crystal; space group; method; result; experimental value
BiB3S6; R3; r²SCAN; ε_∞ 5.40; -
trigonal NiHfSe2; P3m1; r²SCAN; "ε_∞ 8.97; lowest optical phonon frequency 122 1/cm; highest zone-centre vibrational frequency including the LO shift 257 1/cm; largest principal refractive index 3.30; average Born effective charge of Ni -1.36 e"; -
rhombohedral YZn3P3; R3m; r²SCAN; "ε_∞ 11.90; min. optical phonon freq. (Γ point) -5 1/cm; highest zone-centre vibrational frequency including the LO shift 368 1/cm"; -
AlVO4; C2/m; r²SCAN; "ε_∞ 4.71; min. optical phonon freq. (Γ point) 137 1/cm; highest zone-centre vibrational frequency including the LO shift 1077 1/cm; mean wavenumber of the polar vibrational modes 272 1/cm"; -
tetragonal Cs2HgF4; I4/mmm; r²SCAN; "ε_∞ 2.56; min. optical phonon freq. (Γ point) 49 1/cm; highest zone-centre vibrational frequency including the LO shift 383 1/cm; lowest polar phonon frequency 54 1/cm; static birefringence 1.03"; -
monoclinic NaBP2O7; P2/c; r²SCAN; ε_∞ 2.14; -
monoclinic Ca13Mg8Te7O42; Cm; r²SCAN; "ε_∞ 3.43; min. optical phonon freq. (Γ point) 20 1/cm; highest zone-centre vibrational frequency including the LO shift 795 1/cm; mean wavenumber of the polar vibrational modes 62 1/cm"; -
rhombohedral PbCdF6; R-3; r²SCAN; "ε_∞ 2.53; min. optical phonon freq. (Γ point) 93 1/cm; highest zone-centre vibrational frequency including the LO shift 554 1/cm"; -
wurtzstannite Cu2ZnGeS4; -; r²SCAN; ε_∞ 7.70; Cu2ZnGeS4 (phase not stated): electronic permittivity = 6.3 (Sellmeier extrapolation to infinite wavelength, spectroscopic ellipsometry)
orthorhombic NaScTi2O6; Pmn21; HSE06; "ε_∞ 5.14; min. optical phonon freq. (Γ point) 91 1/cm; highest zone-centre vibrational frequency including the LO shift 844 1/cm"; -
cubic Cs2LiAlCl6; Fm-3m; r²SCAN; ε_∞ 2.92; -
hexagonal Sr7ClF13; P-6; r²SCAN; "ε_∞ 2.37; min. optical phonon freq. (Γ point) -76 1/cm; highest zone-centre vibrational frequency including the LO shift 412 1/cm"; -
orthorhombic LiMgSCl; Pmn21; r²SCAN; "ε_∞ 3.03; min. optical phonon freq. (Γ point) 79 1/cm; highest zone-centre vibrational frequency including the LO shift 452 1/cm"; -
CaPb2F6; P-3m1; r²SCAN; "ε_∞ 2.87; lowest optical phonon frequency 47 1/cm; highest vibrational frequency 437 1/cm"; -
hexagonal KNaTe; P63mc; r²SCAN; "ε_∞ 4.09; min. optical phonon freq. (Γ point) 59 1/cm; highest zone-centre vibrational frequency including the LO shift 195 1/cm"; -
hexagonal K2W4O13; P6; r²SCAN; "ε_∞ 4.40; min. optical phonon freq. (Γ point) 36 1/cm; highest zone-centre vibrational frequency including the LO shift 991 1/cm; mean wavenumber of the polar vibrational modes 105 1/cm"; -
triclinic LiHgB3O6; P-1; HSE06; "ε_∞ 2.40; min. optical phonon freq. (Γ point) 37 1/cm; highest zone-centre vibrational frequency including the LO shift 1593 1/cm"; -
cubic LiCaF3; Pm-3m; r²SCAN; "ε_∞ 2.33; lowest optical phonon frequency -42 1/cm; highest zone-centre vibrational frequency including the LO shift 669 1/cm"; -
PdPS; Pbcn; r²SCAN; ε_∞ 12.15; -
CaZr(BO3)2; R-3; r²SCAN; "ε_∞ 3.29; min. optical phonon freq. (Γ point) 157 1/cm; highest zone-centre vibrational frequency including the LO shift 1392 1/cm"; -
Rb3LuGe3O9; Pna21; r²SCAN; "ε_∞ 2.69; min. optical phonon freq. (Γ point) 19 1/cm; highest zone-centre vibrational frequency including the LO shift 871 1/cm"; -
cubic Na3AsS3; P213; r²SCAN; ε_∞ 4.25; -
trigonal LuCuTeSe; P3m1; r²SCAN; "ε_∞ 9.34; min. optical phonon freq. (Γ point) 67 1/cm; highest vibrational frequency 212 1/cm"; -
orthorhombic KLu2F7; Cmmm; r²SCAN; ε_∞ 2.12; -